HfGa2 (I41/amd) by r2SCAN meta-GGA (remark: metallic, and in good metals electrons carry most of the heat) => electronic contribution to the thermal conductivity at 300 K (Wiedemann–Franz law) 31 W/m·K, ratio of bulk modulus to shear modulus 1.60, vl 4.53 km s⁻¹, sound velocity vT (shear mode) 2.65 km s⁻¹, average elastic wave velocity vm 2.94 km s⁻¹, Debye temperature (ΘD) 339 K, lower limit of lattice thermal conductivity 0.82 W/m·K
AuAl (P21/m) by r2SCAN meta-GGA (remark: metallic, and in good metals electrons carry most of the heat) => PBEsol Wiedemann-Franz electronic thermal conductivity κel at 300 K 69 W/m·K, ratio of bulk modulus to shear modulus 2.93, vl 3.96 km s⁻¹, sound velocity vT (shear mode) 1.92 km s⁻¹, average elastic wave velocity vm 2.16 km s⁻¹, Debye temperature (ΘD) 249 K, lower limit of lattice thermal conductivity 0.65 W/m·K
ThIr2Si2 (P4/nmm) by r2SCAN meta-GGA (remark: metallic, and in good metals electrons carry most of the heat) => electronic contribution to the thermal conductivity at 300 K (Wiedemann–Franz law) 13 W/m·K, ratio of bulk modulus to shear modulus 2.22, vl 5.03 km s⁻¹, sound velocity vT (shear mode) 2.67 km s⁻¹, average elastic wave velocity vm 2.98 km s⁻¹, Debye temperature (ΘD) 343 K, lower limit of lattice thermal conductivity 0.86 W/m·K
Zr4BN (Imma) by r2SCAN meta-GGA (remark: metallic, and in good metals electrons carry most of the heat) => electronic contribution to the thermal conductivity at 300 K (Wiedemann–Franz law) 23 W/m·K, ratio of bulk modulus to shear modulus 1.97, vl 5.85 km s⁻¹, sound velocity vT (shear mode) 3.22 km s⁻¹, average elastic wave velocity vm 3.59 km s⁻¹, Debye temperature (ΘD) 410 K, lower limit of lattice thermal conductivity 1.0 W/m·K